barium uranium oxide (BaUO₄) (space group R3̄m, no. 166); HSE06; calculated Eg 3.37 eV
Si₄As₂S₁₁ (space group C2, no. 5); HSE06; calculated Eg 3.64 eV
uranium osmium silicide (UOs₃Si₂) (space group P6/mmm, no. 191); r2SCAN; calculated Eg 0.00 eV
praseodymium lutetium oxide (PrLuO₃) (space group Cmcm, no. 63); r2SCAN (remark: 4f levels left out); calculated Eg 2.50 eV